- Pd9BiSb2 in P4/mmm, #123: DFT (r2SCAN) Pd 4d partial density of states at the Fermi level per eV per Pd atom 0.69, Bi 6s partial density of states at the Fermi level per eV per Bi atom 0.069, Bi 6p partial density of states at the Fermi level per eV per Bi atom 1.13, Sb 5s partial density of states at the Fermi level per eV per Sb atom 0.058, Sb 5p partial density of states at the Fermi level per eV per Sb atom 1.06
- BaCoPuS3 in Cmcm, #63: DFT (r2SCAN) Ba 5d partial density of states at the Fermi level per eV per Ba atom 0.040, Co 3d partial density of states at the Fermi level per eV per Co atom 0.65, Pu 6d partial density of states at the Fermi level per eV per Pu atom 0.13, Pu 5f partial density of states at the Fermi level per eV per Pu atom 0.54, S 3p partial density of states at the Fermi level per eV per S atom 0.032
- Er2Al3Si2 in C2/m: DFT (r2SCAN) Er 5d partial density of states at the Fermi level per eV per Er atom 0.42, Al 3p partial density of states at the Fermi level per eV per Al atom 0.16, Si 3p partial density of states at the Fermi level per eV per Si atom 0.14
- ZrAs2 in Pnma: DFT (r2SCAN) Zr 4d partial density of states at the Fermi level per eV per Zr atom 0.18, As 4s partial density of states at the Fermi level per eV per As atom 0.011, As 4p partial density of states at the Fermi level per eV per As atom 0.069
- Ba3Pt3Ga8 in Immm, #71: DFT (r2SCAN) Ba 5d partial density of states at the Fermi level per eV per Ba atom 0.26, Pt 5d partial density of states at the Fermi level per eV per Pt atom 0.14, Ga 4s partial density of states at the Fermi level per eV per Ga atom 0.041, Ga 4p partial density of states at the Fermi level per eV per Ga atom 0.23
- Ca8AgSn2 in C2/m, #12: DFT (r2SCAN) Ca 3d partial density of states at the Fermi level per eV per Ca atom 0.43, Ag 4d partial density of states at the Fermi level per eV per Ag atom 0.056, Sn 5s partial density of states at the Fermi level per eV per Sn atom 0.010, Sn 5p partial density of states at the Fermi level per eV per Sn atom 0.13
- Ru5CuSi4 in P4/mmm, #123: DFT (r2SCAN) Ru 4d partial density of states at the Fermi level per eV per Ru atom 0.86, Cu 3d partial density of states at the Fermi level per eV per Cu atom 0.64, Si 3p partial density of states at the Fermi level per eV per Si atom 0.092
- UAu2 in P6/mmm: DFT (r2SCAN) U 6d partial density of states at the Fermi level per eV per U atom 0.22, U 5f partial density of states at the Fermi level per eV per U atom 0.68, Au 5d partial density of states at the Fermi level per eV per Au atom 0.033
- La3Al2Si4 in C2/m: DFT (r2SCAN) La 5d partial density of states at the Fermi level per eV per La atom 0.63, La 4f partial density of states at the Fermi level per eV per La atom 0.13, Al 3p partial density of states at the Fermi level per eV per Al atom 0.24, Si 3p partial density of states at the Fermi level per eV per Si atom 0.19
- Mn2Rh5GeB2 in P4/mbm, #127: DFT (r2SCAN) Mn 3d partial density of states at the Fermi level per eV per Mn atom 0.069, Rh 4d partial density of states at the Fermi level per eV per Rh atom 0.28, Ge 4s partial density of states at the Fermi level per eV per Ge atom 0.002, Ge 4p partial density of states at the Fermi level per eV per Ge atom 0.082, B 2p partial density of states at the Fermi level per eV per B atom 0.071
- Ba4RhPd in P2_1/c, #14: DFT (r2SCAN) Ba 5d partial density of states at the Fermi level per eV per Ba atom 0.71, Rh 4d partial density of states at the Fermi level per eV per Rh atom 0.13, Pd 4d partial density of states at the Fermi level per eV per Pd atom 0.039
- La4Pd9Al24 in P-1, #2: DFT (r2SCAN) La 5d partial density of states at the Fermi level per eV per La atom 0.43, La 4f partial density of states at the Fermi level per eV per La atom 0.044, Pd 4d partial density of states at the Fermi level per eV per Pd atom 0.083, Al 3p partial density of states at the Fermi level per eV per Al atom 0.17
- Pt2CuZn4 in P2_1/c, #14: DFT (r2SCAN) Pt 5d partial density of states at the Fermi level per eV per Pt atom 0.15, Cu 3d partial density of states at the Fermi level per eV per Cu atom 0.054, Zn 3d partial density of states at the Fermi level per eV per Zn atom 0.007
- CaZrAl4 in F-43m, #216: DFT (r2SCAN) Ca 3d partial density of states at the Fermi level per eV per Ca atom 0.47, Zr 4d partial density of states at the Fermi level per eV per Zr atom 1.97, Al 3p partial density of states at the Fermi level per eV per Al atom 0.31
- Ba8Pd2In3 in C2/m: DFT (r2SCAN) Ba 5d partial density of states at the Fermi level per eV per Ba atom 0.71, Pd 4d partial density of states at the Fermi level per eV per Pd atom 0.074, In 5s partial density of states at the Fermi level per eV per In atom 0.032, In 5p partial density of states at the Fermi level per eV per In atom 0.83
- CoInPaS3 in Cmcm: DFT (r2SCAN) Co 3d partial density of states at the Fermi level per eV per Co atom 0.58, In 5s partial density of states at the Fermi level per eV per In atom 0.009, In 5p partial density of states at the Fermi level per eV per In atom 0.034, Pa 6d partial density of states at the Fermi level per eV per Pa atom 0.16, Pa 5f partial density of states at the Fermi level per eV per Pa atom 0.31, S 3p partial density of states at the Fermi level per eV per S atom 0.052
- Ti4NbAl3 in P4/mmm, #123: DFT (r2SCAN) Ti 3d partial density of states at the Fermi level per eV per Ti atom 0.71, Nb 4d partial density of states at the Fermi level per eV per Nb atom 0.38, Al 3p partial density of states at the Fermi level per eV per Al atom 0.069
- Ti5WIn2 in I4/mmm, #139: DFT (r2SCAN) Ti 3d partial density of states at the Fermi level per eV per Ti atom 0.70, W 5d partial density of states at the Fermi level per eV per W atom 0.20, In 5s partial density of states at the Fermi level per eV per In atom 0.008, In 5p partial density of states at the Fermi level per eV per In atom 0.21
- ScPd5Ga in P4/mmm, #123: DFT (r2SCAN) Sc 3d partial density of states at the Fermi level per eV per Sc atom 0.54, Pd 4d partial density of states at the Fermi level per eV per Pd atom 0.17, Ga 4s partial density of states at the Fermi level per eV per Ga atom 0.077, Ga 4p partial density of states at the Fermi level per eV per Ga atom 0.43
- W2Co3Rh3 in P-6m2: DFT (r2SCAN) W 5d partial density of states at the Fermi level per eV per W atom 0.39, Co 3d partial density of states at the Fermi level per eV per Co atom 0.65, Rh 4d partial density of states at the Fermi level per eV per Rh atom 0.38
- Ni3BAs in C2/m, #12: DFT (r2SCAN) Ni 3d partial density of states at the Fermi level per eV per Ni atom 0.39, B 2p partial density of states at the Fermi level per eV per B atom 0.15, As 4s partial density of states at the Fermi level per eV per As atom 0.063, As 4p partial density of states at the Fermi level per eV per As atom 0.27
- GeTaSe4 in C2/m, #12: r²SCAN+rVV10 Ge 4s partial density of states at the Fermi level per eV per Ge atom 0.28, Ge 4p partial density of states at the Fermi level per eV per Ge atom 0.043, Ta 5d partial density of states at the Fermi level per eV per Ta atom 0.79, Se 4p partial density of states at the Fermi level per eV per Se atom 0.21
- YPb2 in Cmcm, #63: DFT (r2SCAN) Y 4d partial density of states at the Fermi level per eV per Y atom 0.58, Pb 6s partial density of states at the Fermi level per eV per Pb atom 0.041, Pb 6p partial density of states at the Fermi level per eV per Pb atom 0.33
- Mg2In in Pmmn: DFT (r2SCAN) In 5s partial density of states at the Fermi level per eV per In atom 0.094, In 5p partial density of states at the Fermi level per eV per In atom 0.36